Simulation summary

We ran r²SCAN on Ba2Pt2Ga3Pb (P1) and found that its cell volume (Z = 1) is 200.8 Å³. When MgHg5Te6 (R32) is calculated with r²SCAN, the cell volume V (hexagonal axes) is 1289 Å³ and the number of formula units Z is 3. When pyrite-type ZnO2 is calculated with r²SCAN, the volume of the conventional unit cell is 116.4 Å³ and the number of atoms in the cell is 12. We ran PET-MAD-S 1.6 (machine-learned potential) on Ge11Si5 (P3m1) and found that its cell volume V is 351.8 Å³ and its number of formula units Z is 1. We ran r²SCAN on Ag8Te3Se (P1) and found that its unit cell volume is 270.9 Å³ and its number of formula units Z is 1. When CaNi4AsP2 (P4/mmm) is calculated with r²SCAN, the unit cell volume (8 atoms) is 110.3 Å³. We ran r²SCAN on CoCN2 (P6_3/mmc) and found that its unit-cell volume (Z = 2) is 70.75 Å³. When YThAs2 (R-3m) is calculated with r²SCAN+rVV10, the unit cell volume (hexagonal axes) is 308.2 Å³ and the number of formula units Z is 3. We ran r²SCAN on Ra2LaOsO6 (Fm-3m) and found that its conventional cell volume (40 atoms) is 652.0 Å³. When YScMn2CSi2 (Cm) is calculated with r²SCAN, the conventional cell volume (Z = 2) is 210.5 Å³. We ran HSE06 on NaNb3O8 (Pmmn) and found that its cell volume is 342.2 Å³ and its number of atoms in the cell is 24. We ran PBE on rock-salt YSb (Fm-3m) and found that its unit cell volume is 238.9 Å³ and its number of formula units Z is 4. We ran rev-vdW-DF2 on WMoS4 (Cc) and found that its unit cell volume is 429.0 Å³ and its number of formula units Z is 4. When Rb2BaCd2Se2S2 (Cm) is calculated with HSE06, the volume of the unit cell is 595.5 Å³ and the number of atoms in the cell is 18. When alpha-Sb2O3 is calculated with LDA, the unit cell volume (80 atoms) is 1274 Å³. When MgMnTeO6 (P42nm) is calculated with HSE06, the volume of the conventional unit cell (Z = 2) is 183.6 Å³.